Computed values

Ge5Se7 [C2/m] | PBEsol | unit cell volume 527.2 Å³ | number of atoms in the cell 24
MnFe2PdPt2 [P4mm] | r2SCAN (remark: not the ground state) | unit cell volume (6 atoms) 85.29 Å³
tetragonal InAlSb$_2$ [P$\bar{4}$m2, No. 115] | PBEsol | unit cell volume (4 atoms) 127.3 Å³
tetragonal Ag$_3$Cu$_2$ [P4mm, No. 99] | PET-MAD-S 1.6 (machine-learned potential) | unit cell volume (10 atoms) 150.0 Å³
MoAg2Co [Cmcm] | MACE-MPA-0 (machine-learned potential) | unit cell volume (16 atoms) 250.3 Å³ | volume per atom 15.65 Å³
orthorhombic strontium hydroxide [Pnma, No. 62] | PBE | unit cell volume 242.4 Å³ | number of atoms in the cell 20 | volume per atom 12.12 Å³
orthorhombic Ca$_2$MgCo$_2$ [Immm, No. 71] | BEEF-vdW | unit cell volume (10 atoms) 213.1 Å³
trigonal Ru$_2$CoPt$_4$Ge$_2$Si$_2$ [P3m1, No. 156] | PBEsol | unit cell volume (11 atoms) 163.5 Å³
tetragonal KAg$_2$PS$_4$ [I$\bar{4}$2m, No. 121] | r2SCAN+rVV10 | unit cell volume (Z = 2) 353.0 Å³
orthorhombic Co$_3$PtSi$_8$ [Pmmm, No. 47] | PET-OMat-S (machine-learned potential) | unit cell volume 163.9 Å³ | number of formula units Z 1
K3Pr2HoTe6 [C2/m] | r2SCAN+rVV10 | unit cell volume 874.8 Å³ | number of atoms in the cell 24 | volume per atom 36.45 Å³
tetragonal ZrTiNi$_2$Ge$_4$ [P4mm, No. 99] | LDA | unit cell volume 116.4 Å³ | number of formula units Z 1 | volume per atom 14.55 Å³
tetragonal lithium zinc thiophosphate [I$\bar{4}$, No. 82] | r2SCAN | unit cell volume 298.8 Å³ | number of formula units Z 2 | volume per atom 21.34 Å³
Sc3AlO [P63/mmc] | r2SCAN | unit cell volume (Z = 2) 170.8 Å³ | volume per atom 17.08 Å³
tetragonal Zn$_2$PdNi [P4/mmm, No. 123] | PET-OMat-S (machine-learned potential) | unit cell volume 53.30 Å³ | number of formula units Z 1
orthorhombic CaMgCo$_2$Al$_8$ [Cmmm, No. 65] | PET-OMat-S (machine-learned potential) | unit cell volume 429.9 Å³ | number of formula units Z 2